According to DFT-LDA, IrMn (Cmmm) (remark: not the ground state) has a total spin moment of 3.54 μB per formula unit.
According to HSE06 hybrid DFT, CsLuCdTe3 (Cmcm) has a total spin moment of 0.00 μB per formula unit.
According to r2SCANh, Ag15Au2Ir15S32 (C2/m) has a total spin moment of 0.00 μB per formula unit.
At the r2SCAN+rVV10 level, LiV2F6 (P42/mnm) shows a total spin moment of 5.00 μB per formula unit.
According to r2SCAN meta-GGA, Ta2V3B12 (C2/m) has a total spin moment of 0.00 μB per formula unit.
According to r2SCAN+D4, HfNCl (R-3m) has a total spin moment of 0.00 μB per formula unit.
According to r2SCAN+rVV10, Ca3MgSe4 (P4/mmm) has a total spin moment of 0.00 μB per formula unit.
According to DFT (PBE), CeZrTaO6 (Cm) has a total spin moment of 1.00 μB per formula unit.